DFT results

| crystal | space group | system | theory | result |
|---|---|---|---|---|
| monoclinic SeTeZn2 | Cm, monoclinic | Se vacancy, Wyckoff position 2a at (0.93, 0, 0.29), chemical potentials most favourable to the defect | r²SCAN+rVV10 with HSE06 band edges | formation energy with Fermi level at valence band top (charge +2) 0.54 eV; formation energy with Fermi level at valence band top (charge +1) 1.84 eV; formation energy with Fermi level at valence band top (charge 0) 2.16 eV; formation energy with Fermi level at valence band top (charge -1) 3.74 eV; formation energy with Fermi level at valence band top (charge -2) 5.11 eV; formation energy with Fermi level at valence band top (charge -3) 7.86 eV |
| NiAs-type IrSb | - | - | r2SCAN | formation energy -0.23 eV per atom |
| orthorhombic Cr5Mn | Cmmm, orthorhombic | - | r2SCAN | computed band gap 0.00 eV |
| tetragonal CeOSe2Sn | P4/nmm, tetragonal | - | HSE06 | sizes of the largest moments within atomic spheres (Ce) 0.76 μB |
| monoclinic Bi3S4 | C2/m, monoclinic | - | r²SCAN+rVV10 | states at Fermi level with spin-orbit coupling 0.42 per eV per atom |
| (130) orthorhombic GeIn3O6 surface | Cmc2_1, orthorhombic | - | r2SCAN | surface energy 0.52 J/m² |
| hexagonal Ni7W | P-6m2, hexagonal | - | MS-B86bl | formation energy 0.02 eV per atom |
| monoclinic AgInS3Zn | Cm, monoclinic | - | r²SCAN+rVV10 | formation energy -0.67 eV per atom |
| quartz-type aluminum orthoarsenate | - | - | r²SCAN+rVV10 | magnetic moment 0.00 μB per atom |
| tetragonal B2Cr2Fe5Si | P4/mbm, tetragonal | - | r2SCAN | computed band gap 0.00 eV |
| Na3TiCl6 | P21/c | - | r²SCAN+U and HSE06 | strongest infrared line 293 cm-1; strongest infrared line's intensity 396 km/mol; total infrared intensity 1956 km/mol; highest polar longitudinal frequency 354 cm-1 |
| monoclinic O14ScTi4Y3 | C2/c, monoclinic | - | r2SCAN | volume 11.4 Å³ per atom |
| (510) monoclinic Ge5Se4Te surface | C2/m, monoclinic | Ge5Se4Te-terminated, with Ge5Se4Te beneath, from the bulk band edges | HSE06 | surface electron affinity 4.05 eV |
| BaSrCoO4 | P21/m | - | r²SCAN+U | nearest neighbours (Co–O) 1.78 Å; nearest neighbours (Sr–O) 2.50 Å; nearest neighbours (Ba–O) 2.69 Å |
| monoclinic Co2Fr6O5 | Cm, monoclinic | - | HSE06 | sizes of the largest moments within atomic spheres (Co) 2.40 μB; sizes of the largest moments within atomic spheres (O) 0.15 μB |
| monoclinic C5H9ClN6O2 | P2_1, monoclinic | - | r²SCAN+rVV10 | mean Bader charge (C) 0.73 e; mean Bader charge (H) 0.31 e; mean Bader charge (O) -0.44 e; mean Bader charge (N) -0.80 e; mean Bader charge (Cl) -0.76 e |